First-principles data

According to r2SCAN+rVV10 with HSE06 band edges, Pbca PdS2(001) on Fd-3m Ge(100) has a valence band step from the substrate to the film of -0.40 eV and a conduction band step from the substrate to the film of -0.16 eV.

According to r2SCAN+rVV10 with HSE06 band edges, P2/c YTaO4(001) on F-43m GaAs(110) has a valence band step from the substrate to the film of -3.99 eV and a conduction band step from the substrate to the film of 0.33 eV.

At the r2SCAN+rVV10 level, tetragonal CdSiAs<sub>2</sub>(110) with a cubic CuBr(110) overlayer (remark: this method missed its lab check) shows a valence band step from the substrate to the film of 0.36 eV and a conduction band step from the substrate to the film of 0.12 eV.

According to r2SCAN+rVV10, tetragonal InGaSb<sub>2</sub>(112) [zincblende (110)] with a cubic CdTe(110) overlayer, lattice match 2 (remark: not checked against measurements) has a valence band step from the substrate to the film of -0.73 eV and a conduction band step from the substrate to the film of 0.34 eV.